DFT results

| compound | space group | method | result |
|---|---|---|---|
| Sn2GaZnCo8Mn4 | P4/mmm | r²SCAN | volume of the conventional unit cell 198.6 Å³; number of formula units Z 1; volume per atom 12.41 Å³ |
| IrNiNb | P6_3/mmc | r²SCAN | cell volume V 84.00 Å³; number of atoms in the cell 6; volume per atom 14.00 Å³ |
| ordered Ge0.75Sn0.25 | Pmn2_1 | GFN1-xTB (tight binding) | unit-cell volume 208.2 Å³; number of atoms in the cell 8 |
| BiSnPtIrHf2 | Pmm2 | r²SCAN | unit cell volume (6 atoms) 130.2 Å³ |
| CdHf2 | I4/mmm | rev-vdW-DF2 | unit-cell volume (6 atoms) 130.7 Å³; volume per atom 21.78 Å³ |
| antimony sulfochloride | P4/nmm | r²SCAN+D4 | cell volume (Z = 2) 161.5 Å³ |
| MgZnGa4O8 | F-43m | SevenNet-0 (machine-learned potential) | conventional cell volume (56 atoms) 605.0 Å³ |
| Al9V2Sr | P6/mmm | r²SCAN | volume of the unit cell (Z = 1) 205.2 Å³ |